compound  space group  case  method  remark  result  observed
wolframite-type NbScO4  No. 13  -  r2SCAN with independent particles and HSE06's gap, at 589 nm  -  birefringence at 589 nm, if that lies below the direct gap 0.117; refractive index at 589 nm, if that lies below the direct gap 2.21  -
rhombohedral Cu2Ni15Sr2  No. 166  -  r2SCAN  -  resistivity times mean free path along worst axis 15.6 ×10⁻¹⁶ Ω m²; spin polarisation of current 54 %  -
rhombohedral Sr3N2  No. 148  -  r2SCAN  -  elastic constant (C11) 95.0 GPa; elastic constant (C12) 38.3 GPa; elastic constant (C13) 25.8 GPa; elastic constant (C33) 65.7 GPa; elastic constant (C44) 20.2 GPa; elastic constant (C14) 1.3 GPa  -
antifluorite Mg2Ge  Fm-3m  (110) surface  r2SCAN  -  surface energy 0.84 J/m2  -
a-Al0.46Si0.34La0.2Ox  -  -  HSE06  a learned potential made the glass  calculated gap with tail states 5.601 eV  -
half-Heusler SnPtTh  -  -  HSE06  -  calculated least direct gap 1.24 eV; calculated band gap with spin-orbit coupling 0.95 eV  -
ZnO  -  Li(Zn)–N(O) pair  HSE06  Li_Zn probably holds its hole too weakly here  binding energy (positive if they attract) (Li_Zn(-1) + N_O(0) → Li_Zn–N_O(-1)) 0.28 eV  -
zinc-blende BeSe  F-43m  -  r2SCAN+rVV10  -  calculated band gap 3.05 eV  band gap 4.2 eV
orthorhombic InLiSe2  -  V(Se), Wyckoff site 4a, x = 0.08, y = 0.63, z = 0.38  r2SCAN+rVV10 with HSE06 band edges  -  transition level above valence band (+2/0) 0.91 eV; transition level below conduction band (+2/0) 1.75 eV; transition level above valence band (0/-1) 2.47 eV; transition level below conduction band (0/-1) 0.19 eV; transition level above valence band (-1/-2) 2.65 eV; transition level below conduction band (-1/-2) 0.01 eV  -
rhombohedral GaLiRb2F6  No. 166  -  Boltzmann equation in r2SCAN  -  mean width of the phonons, as a share of their frequency, at 300 K by the Boltzmann equation in r2SCAN 8.06 %  -
monoclinic TlRbSiTeSe2  No. 12  -  r2SCAN+rVV10  -  mean Bader basin volume (Rb) 29.4 Å³; mean Bader basin volume (Tl) 33.4 Å³; mean Bader basin volume (Si) 11.4 Å³; mean Bader basin volume (Te) 42.5 Å³; mean Bader basin volume (Se) 40.6 Å³  -
johachidolite AlCaB3O7  -  -  HSE06  -  calculated least direct gap 7.28 eV; density 3.46 g/cm³; energy above competing phases 6 meV/atom  density 3.44 g/cm³ (johachidolite)
cubic CuPtSc2  No. 225  -  r2SCAN  -  states at the Fermi level 0.59 per eV per atom  -
amorphous silicon oxynitride (SiO0.211N1.193)  -  -  r2SCAN+rVV10  a learned potential made the glass  harmonic heat capacity (100 K) 0.160 J/(g K); harmonic heat capacity (150 K) 0.310 J/(g K); harmonic heat capacity (200 K) 0.452 J/(g K); harmonic heat capacity (250 K) 0.578 J/(g K); harmonic heat capacity (300 K) 0.686 J/(g K); harmonic heat capacity (400 K) 0.848 J/(g K)  -
SmRh (100) (Pm-3m)/BaTe (100) (Fm-3m)  -  -  r2SCAN+rVV10 with HSE06 band edges  this method failed a lab check: a barrier's change between two metals on one substrate; 4f levels left out  electron barrier 0.47 eV; hole barrier 1.57 eV  -
Pt2Mo-type Ni2V  No. 71  absolute temperature 600 K  r2SCAN  -  frequency below which heat is carried (50%) 157 cm-1; frequency below which heat is carried (90%) 239 cm-1  -
tetragonal Al3InP2Sb2  No. 115  -  LDA  -  bulk modulus 66 GPa  -
Sr4Hf0.286Ti2.714O10  No. 139  chemically disordered alloy  HSE06  -  calculated band gap with spin-orbit coupling 3.41 eV; calculated least direct gap 3.76 eV; calculated gap bowing 1.53 eV  -
triclinic Ge7Si9  No. 1  -  r2SCAN  -  mean Bader basin volume (Ge) 22.8 Å³; mean Bader basin volume (Si) 19.9 Å³  -
monoclinic PuAg2LiO4  No. 10  -  r2SCAN  -  electron density of states mass 8.0 m_e; effective density of conduction states at 300 K 5.7e+20 per cm³; distance to the next conduction band of its spin 0.35 eV; hole mass 3.5 m_e; hole density of states mass 3.4 m_e; effective density of valence states at 300 K 1.6e+20 per cm³  -
triclinic NpLi2NaBr8  No. 2  -  r2SCAN+rVV10  -  energy of formation -1.48 eV/atom  -
NdIrGe  Pnma  -  r2SCAN  -  wavelength (dip in reflectance) 540 nm; reflectance (dip in reflectance) 43 %  -
tetragonal CuZr2As4  No. 115  -  r2SCAN  -  bulk modulus 114 GPa  -
RuPS  P21/c  Cl on S's site  r2SCAN with HSE06 band edges  -  transition level above valence band (+1/0) 0.78 eV; transition level below conduction band (+1/0) 0.45 eV; transition level above valence band (0/-1) 1.10 eV; transition level below conduction band (0/-1) 0.14 eV  -